First-principles data

When CaMg3 (space group Fm-3m) is calculated with r2SCAN, the cell volume V (Z = 4) is 414.1 Å³.
We ran mBEEF on ScAsO4 (space group I41/a) and found that its cell volume V (Z = 4) is 253.4 Å³ and its volume per atom is 10.56 Å³.
We ran r2SCAN on AgAuF6 (space group R-3) and found that its cell volume V (hexagonal axes, Z = 3) is 404.4 Å³.
When BiO(NO3) (space group P-1) is calculated with optB86b-vdW, the cell volume V (12 atoms) is 166.9 Å³.
We ran PET-OMat-S (machine-learned potential) on Ta2PdSb3 (space group P-4m2) and found that its cell volume V is 124.2 Å³ and its number of formula units Z is 1.
When In3Ga4AlAs8 (space group Pm) is calculated with PET-OMat-S (machine-learned potential), the cell volume V is 413.9 Å³, the number of atoms in the cell is 16 and the volume per atom is 25.87 Å³.
We ran r²SCAN+rVV10 on SnGe8As (space group P-3m1) and found that its cell volume V is 475.2 Å³, its number of atoms in the cell is 20 and its volume per atom is 23.76 Å³.
We ran r2SCAN on ThSi2-type ErSi2 (remark: doubtful: it relaxed to a cell whose proportions differ from the given one's by over 8%) and found that its cell volume V is 230.3 Å³ and its number of atoms in the cell is 12.